Calculated properties

crystal & symmetry & functional & result \\
\hline
CoPdNi2 & P4/mmm & PBEsol & unit cell volume (Z = 1) 46.14 Å³; volume per atom 11.53 Å³ \\
Hf6CoBi2 & P-62m & r²SCAN & volume of the unit cell (9 atoms) 191.1 Å³; volume per atom 21.23 Å³ \\